r2SCAN+U gives CuMn2F6 [P2] a calculated density of 4.31 g/cm³ and a ΔE vs. competing phases of 41 meV/atom.

PBEsol predicts that MgCd5Te6 [P3m1] has a calculated density of 5.493 g/cm³, a mean nearest-neighbour (NN) spacing of 2.805 angstrom, an a of 4.581 angstrom, a c-axis length of 22.49 angstrom and a mean bond length between the Te site and its 4 nearest neighbours of 2.807 angstrom.

r2SCAN+U predicts that MnFeIn4O8 [F-43m] has a calculated density of 6.31 g/cm³ and a ΔE vs. competing phases of 22 meV/atom.

r2SCAN+rVV10 predicts that Li2ThSb2 [P-3m1] has a calculated density of 6.07 g/cm³, a ΔE vs. competing phases of 10 meV/atom and a cohesive energy of the solid of 3.94 eV/atom.

r²SCAN gives Gd3MgH8 [Pm-3m] a calculated density of 6.08 g/cm³, a ΔE vs. competing phases of 41 meV/atom, a cohesive energy of the solid of 3.30 eV/atom and a total density of states (TDOS) at EF of 0.15 per eV per atom.

r²SCAN gives LiBC4N4 (LiTCB) [P-43m] a calculated density of 1.22 g/cm³, a ΔE vs. competing phases of 442 meV/atom and a cohesive energy of the solid of 5.77 eV/atom. Experiment gives it a density of 1.228 g/cm³ (cubic, calculated from X-ray cell).

r²SCAN predicts that LiAlTeCl2 [Pmn21] has a calculated density of 2.77 g/cm³, a ΔE vs. competing phases of 51 meV/atom and a cohesive energy of the solid of 3.46 eV/atom.

r²SCAN gives ZrBeSi [Pnma] a calculated density of 4.96 g/cm³, a cohesive energy of the solid of 5.40 eV/atom and a total density of states (TDOS) at EF of 0.205 per eV per atom. In the lab, ZrBeSi (filled NiAs type, P63/mmc) shows a density of 4.95 g/cm³ (X-ray diffraction).

r2SCAN+rVV10 predicts that Th2Pd2Bi [P4/mbm] has a calculated density of 12.10 g/cm³, a ΔE vs. competing phases of -12 meV/atom, a cohesive energy of the solid of 5.72 eV/atom and a total density of states (TDOS) at EF of 0.58 per eV per atom.

r²SCAN predicts that Ca4Fe4O11 [P1] has a calculated density of 4.29 g/cm³, a cohesive energy of the solid of 5.37 eV/atom and a total density of states (TDOS) at EF of 0.032 per eV per atom.

r2SCAN+U gives Ba2Co2O5 [Ima2] a calculated density of 5.83 g/cm³ and a total density of states (TDOS) at EF of 0.19 per eV per atom.

r2SCAN+D4 gives WSe2 (tungsten(IV) selenide) [P63/mmc] a calculated density of 8.70 g/cm³ and a ΔE vs. competing phases of 12 meV/atom. As measured, WSe2 (hexagonal, P63/mmc) has a density of 9.2 g/cm³ (298 K).

r²SCAN gives TbNbO4 [C2/c] a calculated density of 7.04 g/cm³ and a ΔE vs. competing phases of -120 meV/atom.

PBEsol predicts that TlAuS2 [P4/mbm] has a calculated density of 8.10 g/cm³ and a total density of states (TDOS) at EF of 0.07 per eV per atom.

r²SCAN predicts that Cr2B (dichromium boride) [Fddd] has a calculated density of 6.80 g/cm³, a ΔE vs. competing phases of 58 meV/atom, a cohesive energy of the solid of 4.61 eV/atom and a total density of states (TDOS) at EF of 0.53 per eV per atom. In the lab, it shows a density of 6.53 g/cm³ (orthorhombic, calculated from the unit cell).

PBE gives LiAl2B2 [P3m1] a calculated density of 2.26 g/cm³, a ΔE vs. competing phases of 82 meV/atom, a cohesive energy of the solid of 4.27 eV/atom and a total density of states (TDOS) at EF of 0.29 per eV per atom.

r²SCAN gives Cs2RbYF6 [Fm-3m] a calculated density of 4.09 g/cm³, a ΔE vs. competing phases of 11 meV/atom and a cohesive energy of the solid of 4.72 eV/atom.

r2SCAN+rVV10 gives AuAlS2 [I-42d] a calculated density of 5.81 g/cm³ and a cohesive energy of the solid of 4.12 eV/atom.

r2SCAN+rVV10 gives PtSeS [C2/m] a calculated density of 8.36 g/cm³, a ΔE vs. competing phases of 8 meV/atom and a cohesive energy of the solid of 4.40 eV/atom.

PBE gives Y2Mo3O12 (yttrium molybdate) [R32] a calculated density of 2.90 g/cm³, a ΔE vs. competing phases of 21 meV/atom and a cohesive energy of the solid of 6.39 eV/atom. Experiment gives Y2Mo3O12 (tetragonal, P-421m) a density of 4.79 g/cm³.

r²SCAN gives CaCu4Zn2 [I4/mmm] a calculated density of 6.90 g/cm³, a ΔE vs. competing phases of 47 meV/atom, a cohesive energy of the solid of 3.07 eV/atom and a total density of states (TDOS) at EF of 0.35 per eV per atom.

PBE gives Li2CrAs2 [I-42d] a calculated density of 3.47 g/cm³, a ΔE vs. competing phases of 140 meV/atom, a cohesive energy of the solid of 2.99 eV/atom and a total density of states (TDOS) at EF of 0.32 per eV per atom.

r²SCAN predicts that K2Pd6Sb [C2/m] has a calculated density of 7.72 g/cm³, a ΔE vs. competing phases of 101 meV/atom, a cohesive energy of the solid of 3.35 eV/atom and a total density of states (TDOS) at EF of 0.34 per eV per atom.

r²SCAN gives KZr3Sb5 [P6/mmm] a calculated density of 5.31 g/cm³, a ΔE vs. competing phases of 239 meV/atom, a cohesive energy of the solid of 3.87 eV/atom and a total density of states (TDOS) at EF of 0.53 per eV per atom.

rev-vdW-DF2 gives RaS [Cmcm] a calculated density of 6.59 g/cm³ and a ΔE vs. competing phases of 100 meV/atom. When RaS (Fm-3m) is measured, the density is 6.03 g/cm³.

r2SCAN+rVV10 predicts that SrFe2P2 [I4/mmm] has a calculated density of 4.98 g/cm³, a ΔE vs. competing phases of -83 meV/atom, a cohesive energy of the solid of 4.57 eV/atom and a total density of states (TDOS) at EF of 0.14 per eV per atom.

r2SCAN+rVV10 gives Ag2AuSbTe3 [Cc] a calculated density of 7.59 g/cm³, a ΔE vs. competing phases of 42 meV/atom and a cohesive energy of the solid of 2.98 eV/atom.

PBE predicts that LaTe3 (lanthanum tritelluride) [Pm-3m] has a calculated density of 7.16 g/cm³, a ΔE vs. competing phases of 351 meV/atom, a cohesive energy of the solid of 3.59 eV/atom and a total density of states (TDOS) at EF of 0.76 per eV per atom. In the lab, LaTe3 (orthorhombic (pseudotetragonal), Cmcm) shows a density of 6.88 g/cm³.

r²SCAN gives Os2FeSn [Fm-3m] a calculated density of 15.32 g/cm³, a ΔE vs. competing phases of 305 meV/atom, a cohesive energy of the solid of 5.74 eV/atom and a total density of states (TDOS) at EF of 0.47 per eV per atom.

r²SCAN gives Rh2P [Fm-3m] a calculated density of 9.42 g/cm³, a ΔE vs. competing phases of -214 meV/atom, a cohesive energy of the solid of 5.60 eV/atom and a total density of states (TDOS) at EF of 0.30 per eV per atom. Measurements on it find a density of 9.13 g/cm³ (cubic).

r2SCAN+D4 gives GeS (germanium(II) sulfide) [P63mc] a calculated density of 4.07 g/cm³ and a ΔE vs. competing phases of 38 meV/atom. In the lab, GeS (amorphous) shows a density of 3.31 g/cm³ (red-brown form, specific gravity).

r²SCAN gives Mn2PN3 [Cmc21] a calculated density of 4.61 g/cm³, a ΔE vs. competing phases of -149 meV/atom and a cohesive energy of the solid of 4.71 eV/atom.